## LaYNpO6 (space group P-31c)
r2SCAN shifted to the HSE06 gap results
refractive index in the long-wavelength limit: 2.00
electronic contribution to the dielectric constant: 4.00
real part of the complex refractive index at 589 nm: 2.05
Δn (long-wavelength limit): 0.123
birefringence Δn at 589 nm: 0.132
Abbe value: 30

## Cs2ZrBr4F2 (space group C2/m)
r2SCAN+rVV10 shifted to the HSE06 gap results
refractive index in the long-wavelength limit: 1.78
electronic contribution to the dielectric constant: 3.18
real part of the complex refractive index at 589 nm: 1.82
Δn (long-wavelength limit): 0.145
birefringence Δn at 589 nm: 0.174
Abbe value: 26

## C28H16N4O2S2 (space group P-1)
r2SCAN+rVV10 shifted to the HSE06 gap results
refractive index in the long-wavelength limit: 2.50
electronic contribution to the dielectric constant: 6.24
Δn (long-wavelength limit): 0.569
birefringence Δn at 589 nm: 1.038
direct-transition absorption onset at α = 1 × 10⁴ cm⁻¹: 0.78 eV

## RbSc2Br6 (space group C2/m)
r2SCAN+rVV10 shifted to the HSE06 gap results
refractive index in the long-wavelength limit: 1.95
electronic contribution to the dielectric constant: 3.82
Δn (long-wavelength limit): 0.405
birefringence Δn at 589 nm: 0.896
direct-transition absorption onset at α = 1 × 10⁴ cm⁻¹: 1.62 eV
theoretical offset of the absorption onset above the band gap: 0.09 eV